First-principles data

crystal	space group	case	functional	remark	result
amorphous Si$_{0.92}$B$_{0.08}$O$_{1.96}$	-	-	r²SCAN	a learned potential made the glass	static dielectric constant 3.601
IrAuS$_2$	R$\bar{3}$m	-	r²SCAN	-	mean on site force constant (Au) 117 N/m; mean on site force constant (Ir) 361 N/m; mean on site force constant (S) 254 N/m
IrTa$_2$S$_6$	C2/m	-	r²SCAN+rVV10	-	plasma frequency 2.42 eV; rms Fermi velocity 4.15 ×10⁵ m/s; resistivity times mean free path 37.3 ×10⁻¹⁶ Ω m²; lowest plasma frequency 0.31 eV; highest plasma frequency 4.14 eV; resistivity times mean free path along best axis 13.1 ×10⁻¹⁶ Ω m²
Mg$_7$CuO$_8$	P4/mmm	-	r²SCAN	-	log moment slope with log volume 0.32; hydrostatic bulk modulus 170 GPa
InY$_3$N$_2$	P6$_3$/mmc	-	HSE	-	theoretical band gap 0.0 eV
Al$_{0.75}$Ga$_{0.25}$As$_{0.375}$P$_{0.4375}$Sb$_{0.1875}$/Ge heterostructure (substrate: Ge(110))	-	-	HSE06+SOC	this method failed a lab check: barrier for electrons	electron barrier from the first layer into the second 0.003 eV
RuGdGe	Pnma	-	r²SCAN	-	energy of formation -0.7 eV per atom
In$_2$Cr$_2$C	P6$_3$/mmc	-	TM	-	density of states within about 0.2 eV of the Fermi level 0.711 states/eV per atom; spin polarisation near the Fermi level -7.49 %; largest spin moment on one atom 0.372 μB
ordered Na$_{0.875}$Li$_{0.125}$(311)	Fm$\bar{3}$m	-	r²SCAN	-	surface energy 0.3 J/m²
Al$_2$Rh$_4$MgY	P4/mmm	-	r²SCAN	metallic, and in good metals electrons carry most of the heat	bulk over shear modulus 2.16; longitudinal sound speed 5.72 km/s; transverse sound speed 3.06 km/s; mean sound speed 3.42 km/s; Debye temperature 411 K; minimum lattice thermal conductivity 1.1 W/(m K)
InAlW2O8	P-3m1	-	r²SCAN+SOC	-	valence spin splitting 0.00 meV; valence spin splitting coefficient α 0.00 eV Å; conduction spin splitting 0.00 meV; conduction spin splitting coefficient α 0.00 eV Å
PbS$_3$	P2$_1$/m	hydrogen in an interstitial position (H$_{\mathrm{i}}$)	the study of a defect (r²SCAN+rVV10, against HSE06's band edges)	-	defect's formation energy in mid-gap, under the growth that favours it 0.87 eV
B1 ScS	-	-	r²SCAN	-	states at the Fermi level 0.51 per eV per atom
Ag6S2Se	I4/mmm	-	HSE	-	energy of formation -0.1 eV per atom
sapphire (Al$_2$O$_3$)	-	complex of substitutional carbon on the aluminum site and substitutional chlorine on the oxygen site (C$_{\mathrm{Al}}$–Cl$_{\mathrm{O}}$)	HSE	C_Al–Cl_O can rearrange into a lower defect	transition level above valence band (+2/+1) 4.09 eV; transition level below conduction band (+2/+1) 4.01 eV; transition level above valence band (+1/0) 4.70 eV; transition level below conduction band (+1/0) 3.40 eV
Sn$_2$MgSb$_2$	Cmc2$_1$	-	Eliashberg theory (on r²SCAN's linear response, with PBEsol's spin-orbit correction)	-	Sommerfeld coefficient γ in r2SCAN, with any correction for spin-orbit coupling 3.45 mJ/(mol K²); superconducting temperature by anisotropic Eliashberg theory in r2SCAN, with any correction for spin-orbit coupling 1.1 K; electron-phonon coupling λ 0.62; superconducting temperature by isotropic Eliashberg theory in r2SCAN, with any correction for spin-orbit coupling 1.1 K; London penetration depth without defects in r2SCAN, with any correction for spin-orbit coupling 139 nm; coherence length without defects in r2SCAN, with any correction for spin-orbit coupling 354 nm
BiFeO4	I41md	at 600 K	r²SCAN+U	-	frequency below which heat is carried (50%) 64 cm-1; frequency below which heat is carried (90%) 179 cm-1
Cu(NO3)2	Cmc21	-	r²SCAN+U+rVV10	-	largest atomic moment 0.71 μB; magnetisation 0.00 T; lead of parallel spins over the best other order -13.4 meV per magnetic atom
Tl2AgAl3Si3O12	Cc	-	r²SCAN	-	energy of formation -2.6 eV per atom
Pt$_3$HfS$_6$Se$_2$	P3m1	-	LDA	-	theoretical smallest direct gap 0.814 eV
CuYbRb$_2$Cl$_6$	Fm$\bar{3}$m	-	HSE	-	sizes of the largest moments within atomic spheres (Yb) 0.97 μB
Li$_2$KRbSe$_2$	P4mm	neutral potassium vacancy defect (Vac$_{\mathrm{K}}$), 48-atom cell, from the pure elements	r²SCAN	-	defect formation energy 2.9 eV
FeLiSe$_4$O$_{10}$	Pnc2	-	r²SCAN+U	-	electrons per atom (filled shells, Fe 3d) 5.6; band centre from the valence band top (filled shells, Fe 3d) -6.31 eV; electrons per atom (filled shells, Se 4p) 2.1; band centre from the valence band top (filled shells, Se 4p) -5.15 eV; electrons per atom (filled shells, O 2p) 4.8; band centre from the valence band top (filled shells, O 2p) -3.06 eV
Ba2CuZnO2Se2	P3m1	-	r²SCAN	-	bulk over shear modulus 2.42; longitudinal sound speed 3.95 km/s; transverse sound speed 2.04 km/s; mean sound speed 2.28 km/s; Debye temperature 241 K; minimum lattice thermal conductivity 0.56 W/(m K)